HSE06 predicts that the point defect V_O in tetragonal selenium dioxide (space group P4_2/mbc, #135) (remark: further charges may be stable; The perfect crystal gains by a distortion that a defect or a carrier set off in another calculation, so it is probably unstable at 0 K, and these numbers are for the undistorted form) has a (+1/+2) charge transition level above the VBM of 1.54 eV, a (+1/+2) charge transition level below the CBM of 3.53 eV, a (0/+1) charge transition level above the VBM of 1.66 eV and a (0/+1) charge transition level below the CBM of 3.41 eV.